| compound | symmetry | theory | remark | migration barrier E_m for 3D F diffusion by the vacancy mechanism [eV] |
|---|---|---|---|---|
| rubidium tetrafluoroaluminate (RbAlF4) | Pmmn | r2SCAN (on a learned potential's structures, which DFT didn't relax again where its forces were small, with any size correction from that potential's own relaxations) | here with no correction for the supercell's size | 1.035 |